Simulation summary

crystal  symmetry  theory  result
SrSeO3  P21/m  the Bethe-Salpeter equation (on r2SCAN's bands)  binding energy of the lowest singlet exciton by the Bethe-Salpeter equation 1.010 eV; height of the first bright exciton above the lowest singlet 0.000 meV; separation of the lowest singlet from the first that isn't dark 0.000 meV; total oscillator strength of the first bright exciton 0.84 per nm³; best-polarised oscillator strength of the first bright exciton 2.5 per nm³; height of the lowest singlet exciton above the lowest triplet 774.4 meV
CsBrF$_{6}$  R$\bar{3}$  the Bethe-Salpeter equation (on r2SCAN's bands)  binding energy of the lowest singlet exciton by the Bethe-Salpeter equation 2.798 eV; height of the lowest singlet exciton above the lowest triplet 1739.1 meV; best-polarised oscillator strength of the first bright exciton 2.1 per nm³; total oscillator strength of the first bright exciton 1.40 per nm³; separation of the lowest singlet from the first that isn't dark 0.000 meV; height of the first bright exciton above the lowest singlet 0.000 meV
BONH$_{2}$  P$\bar{1}$  the Bethe-Salpeter equation (on r2SCAN's bands)  binding energy of the lowest singlet exciton by the Bethe-Salpeter equation 1.958 eV; height of the lowest singlet exciton above the lowest triplet 212.4 meV; best-polarised oscillator strength of the first bright exciton 25.5 per nm³; total oscillator strength of the first bright exciton 8.51 per nm³; separation of the lowest singlet from the first that isn't dark 125 meV; height of the first bright exciton above the lowest singlet 125 meV